DFT results

Within r²SCAN+rVV10 shifted to the HSE06 gap, monoclinic CoSeCl [P2_1/m] is found to have a calculated onset–gap separation (E_onset − E_gap) of 0.60 eV, a direct absorption edge (α = 10 μm⁻¹) of 2.90 eV, an optical absorption coefficient for vertical transitions at a wavelength of 589 nm of 0.00 per μm and a limiting efficiency of a 0.5-micrometre-thick solar cell based on the direct absorption spectrum of 7.2 %.

triclinic K4InO3 [P-1] was studied in r²SCAN shifted to the HSE06 gap, where its calculated onset–gap separation (E_onset − E_gap) equals 0.09 eV, its direct absorption edge (α = 10 μm⁻¹) equals 3.15 eV, its optical absorption coefficient for vertical transitions at a wavelength of 589 nm equals 0.00 per μm and its limiting efficiency of a 0.5-micrometre-thick solar cell based on the direct absorption spectrum equals 7.8 %.

Within r²SCAN shifted to the HSE06 gap, monoclinic LaSc3S6 [P2_1/m] is found to have a calculated onset–gap separation (E_onset − E_gap) of 0.75 eV, a direct absorption edge (α = 10 μm⁻¹) of 3.13 eV, an optical absorption coefficient for vertical transitions at a wavelength of 589 nm of 0.58 per μm and a limiting efficiency of a 0.5-micrometre-thick solar cell based on the direct absorption spectrum of 12.8 %.

Within r²SCAN shifted to the HSE06 gap, ThMnPN [P4/nmm] is found to have a calculated onset–gap separation (E_onset − E_gap) of 0.23 eV, a direct absorption edge (α = 10 μm⁻¹) of 2.29 eV, an optical absorption coefficient for vertical transitions at a wavelength of 589 nm of 8.0 per μm and a limiting efficiency of a 0.5-micrometre-thick solar cell based on the direct absorption spectrum of 23.7 %.

Within r²SCAN+rVV10 shifted to the HSE06 gap, triclinic C13H10N2O3 [P-1] is found to have a calculated onset–gap separation (E_onset − E_gap) of 0.18 eV, a direct absorption edge (α = 10 μm⁻¹) of 3.19 eV, an optical absorption coefficient for vertical transitions at a wavelength of 589 nm of 0.00 per μm and a limiting efficiency of a 0.5-micrometre-thick solar cell based on the direct absorption spectrum of 7.4 %.

Within r²SCAN shifted to the HSE06 gap with spin–orbit coupling, orthorhombic CsAu [Cmcm] is found to have a calculated onset–gap separation (E_onset − E_gap) of 0.21 eV and a limiting efficiency of a 0.5-micrometre-thick solar cell based on the direct absorption spectrum of 6.9 %.

orthorhombic LiBaAuSe2 [Cmme] was studied in r²SCAN+rVV10 shifted to the HSE06 gap, where its calculated onset–gap separation (E_onset − E_gap) equals 0.26 eV, its direct absorption edge (α = 10 μm⁻¹) equals 3.05 eV, its optical absorption coefficient for vertical transitions at a wavelength of 589 nm equals 1.9 per μm and its limiting efficiency of a 0.5-micrometre-thick solar cell based on the direct absorption spectrum equals 18.9 %.

Within r²SCAN+rVV10 shifted to the HSE06 gap, triclinic C28H18N4O4S4 [P-1] is found to have a calculated onset–gap separation (E_onset − E_gap) of 0.18 eV, a direct absorption edge (α = 10 μm⁻¹) of 3.51 eV, an optical absorption coefficient for vertical transitions at a wavelength of 589 nm of 2.2 per μm and a limiting efficiency of a 0.5-micrometre-thick solar cell based on the direct absorption spectrum of 11.9 %.

Within r²SCAN+rVV10 shifted to the HSE06 gap, orthorhombic CsIn2Sn2Cl7 [Imm2] is found to have a calculated onset–gap separation (E_onset − E_gap) of 0.02 eV, a direct absorption edge (α = 10 μm⁻¹) of 2.69 eV, an optical absorption coefficient for vertical transitions at a wavelength of 589 nm of 0.00 per μm and a limiting efficiency of a 0.5-micrometre-thick solar cell based on the direct absorption spectrum of 16.9 %.

Within r²SCAN shifted to the HSE06 gap, orthorhombic LiTlPdO4 [Imma] is found to have a calculated onset–gap separation (E_onset − E_gap) of 0.70 eV, a direct absorption edge (α = 10 μm⁻¹) of 3.54 eV, an optical absorption coefficient for vertical transitions at a wavelength of 589 nm of 0.00 per μm and a limiting efficiency of a 0.5-micrometre-thick solar cell based on the direct absorption spectrum of 2.6 %.

tetragonal La5GaTe8 [I-4] was studied in r²SCAN+rVV10 shifted to the HSE06 gap, where its calculated onset–gap separation (E_onset − E_gap) equals 0.47 eV, its direct absorption edge (α = 10 μm⁻¹) equals 2.11 eV, its optical absorption coefficient for vertical transitions at a wavelength of 589 nm equals 9.7 per μm and its limiting efficiency of a 0.5-micrometre-thick solar cell based on the direct absorption spectrum equals 18.2 %.

K2MoOS3 [Pnma] was studied in r²SCAN+rVV10 shifted to the HSE06 gap, where its calculated onset–gap separation (E_onset − E_gap) equals 0.11 eV, its direct absorption edge (α = 10 μm⁻¹) equals 2.94 eV, its optical absorption coefficient for vertical transitions at a wavelength of 589 nm equals 0.00 per μm and its limiting efficiency of a 0.5-micrometre-thick solar cell based on the direct absorption spectrum equals 11.1 %.